Calculated properties

AlFe2Si [Fm-3m] by GGA-PBEsol -> unit cell volume 173.1 Å³, number of formula units Z 4
alpha-quartz O2Si by rigid-ion Morse (force field) -> unit cell volume (9 atoms) 114.1 Å³
monoclinic C5Ta3Ti2 [C2/m] by r²SCAN -> unit cell volume (20 atoms) 215.6 Å³
trigonal Al5As3GaP3 [P3m1] by PET-OMAD-S (machine-learned potential) -> unit cell volume (12 atoms) 259.1 Å³
tetragonal CuHfNb [P4/nmm] by r²SCAN -> unit cell volume (Z = 2) 102.8 Å³
delafossite CuLaO2 by r²SCAN -> unit cell volume (hexagonal axes, Z = 3) 217.1 Å³, volume per atom 18.09 Å³
oldhamite (CaS) by rVV10 -> unit cell volume (8 atoms) 185.0 Å³, volume per atom 23.13 Å³
trigonal O6Ru2Sr [P-31m] by GGA-PBEsol -> unit cell volume 121.2 Å³, number of formula units Z 1
triclinic K2Pt3Sb [P-1] by r2SCAN+rVV10 -> unit cell volume 300.2 Å³, number of formula units Z 2
tetragonal BeGa2GeN4 [P-42m] by r²SCAN -> unit cell volume 82.24 Å³, number of formula units Z 1, volume per atom 10.28 Å³
hexagonal BInNP [P-6m2] by PBE+D3 -> unit cell volume 72.18 Å³, number of atoms in the cell 4
tetragonal AlCu2Pt [P4/mmm] by vdW-DF -> unit cell volume 56.44 Å³, number of atoms in the cell 4